Calculated properties

Within DFT (r2SCAN), Pd2GeSb (space group Pmc21) is found to have a Pd 4d partial density of states at the Fermi level per eV per Pd atom of 0.25, a Ge 4s partial density of states at the Fermi level per eV per Ge atom of 0.10, a Ge 4p partial density of states at the Fermi level per eV per Ge atom of 0.44, a Sb 5s partial density of states at the Fermi level per eV per Sb atom of 0.094 and a Sb 5p partial density of states at the Fermi level per eV per Sb atom of 0.39.
Within hybrid DFT (HSE06), cubic KTO (remark: doubtful) is found to have a hole effective mass (harmonic mean over directions) of 1.430 m_e.
Within hybrid DFT (HSE06), GaAl₂NP₂ (space group P3m1) (+1% biaxial strain in the (0001) plane) is found to have an average volume per atom of 17 Å3/atom.
Within r2SCAN shifted to the HSE06 gap, RbSO₄F (space group P1̄) is found to have an absorption threshold for vertical transitions at α = 1 μm⁻¹ of 5.34 eV, a computed blueshift of the absorption onset from the bandgap of 0.12 eV, an absorption threshold for vertical transitions at α = 10 μm⁻¹ of 6.54 eV, a linear absorption coefficient (direct transitions, 589 nm) of 0.00 per μm and an ideal solar cell efficiency for a 0.5 μm thick absorber with direct absorption only of 0.0 %.
U2I6Br (space group P1) was studied in r2SCAN+U, where its convex hull distance ΔE_hull equals 50 meV/atom and its density equals 4.55 g/cm^3.
Within DFT (r2SCAN), HfPd (space group Cmcm) is found to have a zz component of the Hf electric-field-gradient tensor in its principal axis system of 3.99 ×10²¹ V/m², a (V_xx − V_yy)/V_zz at the Hf site of 0.56, a Hf NQCC (absolute value) of 325 MHz, a highest Hf NQR frequency of 67.4 MHz, a zz component of the Pd electric-field-gradient tensor in its principal axis system of 10.5 ×10²¹ V/m² and a (V_xx − V_yy)/V_zz at the Pd site of 0.28.
V2CrNi9 (space group P4/mmm) was studied in r2SCAN + SOC, where its orbital magnetic moment of vanadium with spins along c equals -0.010 μ_B and its orbital magnetic moment of vanadium with spins along the a axis equals -0.008 μ_B.
Within r2SCAN+rVV10, Cs2YAcS4 (space group P2/m) is found to have a zz component of the Y electric-field-gradient tensor in its principal axis system of 3.10 ×10²¹ V/m², a (V_xx − V_yy)/V_zz at the Y site of 0.17, a zz component of the Ac electric-field-gradient tensor in its principal axis system of 19.0 ×10²¹ V/m² and a (V_xx − V_yy)/V_zz at the Ac site of 0.63.
wurtzite zinc sulphide (space group P6₃mc) was studied in r2SCANh, where its unit cell dimension a equals 3.809 angstrom and its cell parameter along the c axis equals 6.243 angstrom. In experiments on it, a = 3.811, c = 6.234 Å (wurtzite, artificial material, X-ray diffraction).
Zn on the In site in AgZn₂InTe₄ (space group I4̄2m) (in the growth that favours it most) was studied in r2SCAN+rVV10 with HSE06 band edges, where its ΔH_f (E_F = E_VBM + E_g/2) equals -0.01 eV.
Within HISS, Ru₂CoPt₄Ag (space group P4/mmm) is found to have a total magnetic moment per atom of 1.2 μ_B/atom.
NaBi₃O₄I₂ (space group Amm2) was studied in hybrid DFT (HSE06), where its computed lowest direct bandgap equals 3.10 eV, its computed E_g^SOC equals 2.00 eV and its computed SOC-corrected minimum direct gap equals 2.25 eV.